First-principles data

Compound & Space group & Theory & Remark & Pugh's ratio B/G & Longitudinal speed of sound [km s⁻¹] & Shear-wave speed c_s [km s⁻¹] & Mean acoustic wave velocity [km s⁻¹] & θ_Debye [K] & Minimal lattice thermal conductivity (k_min) [W m⁻¹ K⁻¹] \\
\hline
Dy3CuSnS7 & P6_3 & r2SCAN meta-GGA & - & 2.11 & 4.29 & 2.32 & 2.58 & 278 & 0.65 \\
C10H10Cl2HgN6O2 & P-1 & r2SCAN+rVV10 & - & 2.29 & 3.12 & 1.64 & 1.83 & 248 & 0.73 \\
BiInS & C2/m & r2SCAN+rVV10 & - & 1.99 & 2.23 & 1.22 & 1.36 & 131 & 0.27 \\
Ti4Mn2Ga5 & P2/m & r2SCAN meta-GGA & metallic, and in good metals electrons carry most of the heat & 2.15 & 5.29 & 2.83 & 3.17 & 377 & 0.98 \\
InGa3Sb4 & P-43m & r2SCAN+rVV10 & - & 1.73 & 4.08 & 2.33 & 2.59 & 248 & 0.50 \\
orthorhombic zinc germanium dinitride & Pna2_1 & r2SCAN meta-GGA & - & 1.79 & 7.30 & 4.13 & 4.59 & 609 & 1.7 \\
NaCa3RuO6 & R-3c & r2SCAN meta-GGA & - & 1.79 & 6.89 & 3.90 & 4.33 & 558 & 1.5 \\
La3Pd6Ga2 & Im-3m & r2SCAN meta-GGA & metallic, and in good metals electrons carry most of the heat & 2.06 & 3.81 & 2.07 & 2.31 & 252 & 0.59 \\